First-principles data

Compound, Space group, Theory, Result
body-centered cubic Li, -, mBEEF, unit cell volume (2 atoms) 38.94 Å³
Mg2AgGaSe2S2, Fmm2, DFT-PBEsol, unit cell volume 747.3 Å³; number of formula units Z 4
CaSn2, P-3m1, DFT-r2SCAN, unit cell volume (3 atoms) 91.21 Å³
WNbAl10, P312, PET-OMat-S (machine-learned potential), unit cell volume (Z = 1) 190.0 Å³
orthorhombic SnWO5, "Amm2, orthorhombic", PET-OMat-S (machine-learned potential), unit cell volume (14 atoms) 203.9 Å³; volume per atom 14.57 Å³
Al4PAs2Sb, P-42m, GFN1-xTB (tight binding), unit cell volume 178.9 Å³; number of formula units Z 1; volume per atom 22.36 Å³
tetragonal MgCdHg2Se4, "I-42m, tetragonal", DFT-r2SCAN, unit cell volume (16 atoms) 456.9 Å³
cubic Rb2PbCl6, "Fm-3m, cubic", r²SCAN+rVV10, unit cell volume 1040 Å³; number of atoms in the cell 36